We ran r2SCAN+rVV10 on orthorhombic Rb3BrCl2 (Immm, orthorhombic) and found that its conventional cell volume (Z = 2) is 441.0 Å³ and its volume per atom is 36.75 Å³.